Simulation summary

Within TM, Al4Ga2N3As3 (Cm) (+1.6% [100] uniaxial strain, lateral dimensions fixed) is found to have a density of states within about 0.4 eV of the Fermi level of 0.078 states/eV per atom.

Mo2WTaS8 (P3m1) (+0.5% isotropic strain within the (0001) plane) was studied in LAK, where its density of states within about 0.4 eV of the Fermi level equals 0.174 states/eV per atom.

V3Mo5 (P4/mmm) was studied in LAK, where its density of states within about 0.4 eV of the Fermi level equals 0.602 states/eV per atom.

A neutral H interstitial in La6As2P3Se (P-1) (36-atom cell) was studied in HSE, where its density of states within about 0.4 eV of the Fermi level equals 0.154 states/eV per atom.

The point defect Na_{Zr} in ZrHfAsP (P63mc) (on 1 of 8 sublattice sites) was studied in optB88-vdW, where its density of states within about 0.4 eV of the Fermi level equals 0.340 states/eV per atom.

Au substituting for Cu in Ti4Rh5Cu (P4/mmm) (1 in 4) was studied in HSE, where its density of states within about 0.4 eV of the Fermi level equals 0.559 states/eV per atom.

Within optPBE-vdW, Nb2SSeTe2 (P3m1) (P3m1 atomic arrangement with 0% mixed pairs) is found to have a density of states within about 0.4 eV of the Fermi level of 0.770 states/eV per atom.

Within HSE03, the point defect Cd_{Ga} (site 1 of 3) in Ga4AuPd3Sr2 (P-4m2) (on 1 of 16 sublattice sites) is found to have a density of states within about 0.4 eV of the Fermi level of 0.431 states/eV per atom.

Within r²SCAN, Rh3Mn3LaP4 (P-6m2) is found to have a density of states within about 0.4 eV of the Fermi level of 0.521 states/eV per atom, a spin polarisation near the Fermi level of -14.35 % and a largest spin moment on one atom of 2.588 μB.

The point defect Al_{Ga} in Ga2PdPtCa (I-4m2) (on 1 of 10 sublattice sites) was studied in BEEF-vdW, where its density of states within about 0.4 eV of the Fermi level equals 0.500 states/eV per atom.

PbSc2Ge (Pm) was studied in HSE, where its density of states within about 0.4 eV of the Fermi level equals 0.434 states/eV per atom, its highest zone-centre vibration of the computed cell equals 242.4 cm⁻¹ and its energy of mixing from ScPb and ScGe in the Cmcm structure equals 81.02 meV/atom.

The neutral point defect Ne_{i} in ordered Ba0.75Ca0.25 (P4/mmm) (32 atoms per supercell) was studied in SG4, where its density of states within about 0.4 eV of the Fermi level equals 1.500 states/eV per atom.

The neutral point defect In_{Ag} in In4CuAg (Cccm) (36 atoms per supercell) was studied in DFT-LDA, where its density of states within about 0.4 eV of the Fermi level equals 0.377 states/eV per atom.

Ag substituting for Au (site 1 of 4) in Au4In3Sn3 (P3m1) (1 in 12) was studied in TM, where its density of states within about 0.4 eV of the Fermi level equals 0.371 states/eV per atom.

A neutral N interstitial in Au5SiSb (P4/mmm) (28-atom cell) was studied in MS1, where its density of states within about 0.4 eV of the Fermi level equals 0.291 states/eV per atom.

Within HSE, BaPtMnGa (Cm) is found to have a density of states within about 0.4 eV of the Fermi level of 0.382 states/eV per atom, a spin polarisation near the Fermi level of 11.62 % and a largest spin moment on one atom of 4.268 μB.